DFT results

tetragonal Mg3Pd2In (P4/mmm) / DFT (r2SCAN) / absorption cross section per unit volume of a small sphere in water from 400 to 700 nm 17 μm²/μm³ / absorption cross section per unit volume of a small sphere in water from 700 to 1350 nm 3.1 μm²/μm³
tetragonal Sc3AuO (I4/mcm) / DFT (r2SCAN) / absorption cross section per unit volume of a small sphere in water from 400 to 700 nm 17 μm²/μm³ / absorption cross section per unit volume of a small sphere in water from 700 to 1350 nm 5.4 μm²/μm³
ScMgAgSn (Pmmm) / DFT (r2SCAN) / absorption cross section per unit volume of a small sphere in water from 400 to 700 nm 17 μm²/μm³ / absorption cross section per unit volume of a small sphere in water from 700 to 1350 nm 7.2 μm²/μm³
ZnIn2 (I4/mcm) / DFT (r2SCAN) / absorption cross section per unit volume of a small sphere in water from 400 to 700 nm 3.3 μm²/μm³ / absorption cross section per unit volume of a small sphere in water from 700 to 1350 nm 0.97 μm²/μm³
trigonal BaGa2Ge2 (P-3m1) / DFT (r2SCAN) / absorption cross section per unit volume of a small sphere in water from 400 to 700 nm 8.9 μm²/μm³ / absorption cross section per unit volume of a small sphere in water from 700 to 1350 nm 4.0 μm²/μm³
tetragonal La2Pd2Pt5Sb (P4/mbm) / DFT (r2SCAN) / absorption cross section per unit volume of a small sphere in water from 400 to 700 nm 13 μm²/μm³ / absorption cross section per unit volume of a small sphere in water from 700 to 1350 nm 3.8 μm²/μm³
ScPd2Ga2Sn (P-3m1) / DFT (r2SCAN) / absorption cross section per unit volume of a small sphere in water from 400 to 700 nm 21 μm²/μm³ / absorption cross section per unit volume of a small sphere in water from 700 to 1350 nm 4.5 μm²/μm³
monoclinic ordered Sc2Se2.5S0.5 (C2/m) / DFT (r2SCAN) / absorption cross section per unit volume of a small sphere in water from 400 to 700 nm 7.6 μm²/μm³ / absorption cross section per unit volume of a small sphere in water from 700 to 1350 nm 0.11 μm²/μm³